Computed values

When La2BaBC2O (Cmcm, orthorhombic) is calculated with r2SCAN, the ΔHf is -1.03 eV/atom.